Calculated properties

WC predicts that Ge has a conventional cell volume of 188.7 Å³ and a number of atoms in the cell of 8.

r2SCAN meta-GGA predicts that Be1 Mg1 O4 Zn2 [I-42m, no. 121] has a conventional cell volume (16 atoms) of 165.9 Å³ and a volume per atom of 10.37 Å³.

PET-MAD-S 1.6 (machine-learned potential) predicts that Be1 Mg6 Se3 Te4 [R3m, no. 160] has a conventional cell volume (hexagonal axes, 42 atoms) of 1213 Å³.

r2SCAN+U predicts that F4 Fe1 Mn1 [P2/m, no. 10] has a conventional cell volume (Z = 2) of 153.0 Å³.

r2SCAN meta-GGA gives CuAu3F9 [C2221] a conventional cell volume (52 atoms) of 760.2 Å³.

PET-OMat-S (machine-learned potential) gives Ga1 N2 Sc1 [R3m, no. 160] a conventional cell volume (hexagonal axes) of 317.3 Å³ and a number of atoms in the cell of 24.

GGA-PBEsol predicts that Cd5ZnSe3Te3 [P3m1] has a conventional cell volume (Z = 1) of 361.6 Å³.

r2SCAN meta-GGA predicts that Hf2 Lu2 O7 [Ama2, no. 40] has a conventional cell volume of 551.3 Å³ and a number of atoms in the cell of 44.

PET-MAD-S 1.6 (machine-learned potential) predicts that I2 P2 Pb1 Sb2 [R3m, no. 160] has a conventional cell volume (hexagonal axes, 21 atoms) of 615.3 Å³.

PET-OMAD-S (machine-learned potential) gives Pt2AuCu5 [I4/mmm] a conventional cell volume (Z = 2) of 209.1 Å³.

PET-OMat-S (machine-learned potential) gives Ga7 P4 Sb3 [R3m, no. 160] a conventional cell volume (hexagonal axes, 42 atoms) of 1036 Å³.

PET-MAD-S 1.6 (machine-learned potential) gives C1 N2 Ta3 [Amm2, no. 38] a conventional cell volume of 280.6 Å³ and a number of atoms in the cell of 24.

r2SCAN+rVV10 predicts that As2 Li1 Mg2 Na1 [P-4m2, no. 115] has a conventional cell volume of 126.2 Å³ and a number of formula units Z of 1.

PET-OMat-S+D3(BJ) (machine-learned potential) gives Al3 As2 P1 [I-4m2, no. 119] a conventional cell volume of 262.6 Å³, a number of atoms in the cell of 12 and a volume per atom of 21.88 Å³.

MACE-MPA-0 (machine-learned potential) predicts that SrZn2As2 [P-3m1] has a conventional cell volume (Z = 1) of 115.2 Å³.

GGA-PBEsol gives Ag4 Ca1 Sr5 Zn2 [C2/m, no. 12] a conventional cell volume of 660.1 Å³, a number of formula units Z of 2 and a volume per atom of 27.51 Å³.

GGA-PBE gives S3 Sc4 Sn1 [P-6m2, no. 187] a conventional cell volume (Z = 1) of 154.8 Å³.

r2SCAN+rVV10 gives As1 Cu1 Pd1 [F-43m, no. 216] a conventional cell volume (12 atoms) of 191.1 Å³ and a volume per atom of 15.93 Å³.

DFT-LDA gives pyrite LiO2 a conventional cell volume (Z = 4) of 102.1 Å³ and a volume per atom of 8.505 Å³.

PET-OMat-S (machine-learned potential) gives Ag1 Bi1 O2 [P6_3/mmc, no. 194] a conventional cell volume of 151.2 Å³, a number of formula units Z of 2 and a volume per atom of 18.89 Å³.

GGA-PBEsol predicts that CaZrV2O8 [I-4m2] has a conventional cell volume (24 atoms) of 298.9 Å³ and a volume per atom of 12.45 Å³.

GGA-PBEsol gives Ag1 Cl6 Cs2 Pb1 [Fm-3m, no. 225] a conventional cell volume (Z = 4) of 1191 Å³ and a volume per atom of 29.77 Å³.

optPBE-vdW predicts that Sb6O8S [R-3] has a conventional cell volume (hexagonal axes, Z = 3) of 806.0 Å³.

r2SCAN+rVV10 predicts that C13H14N2O2 [P-1, no. 2] has a conventional cell volume (Z = 2) of 548.7 Å³ and a volume per atom of 8.850 Å³.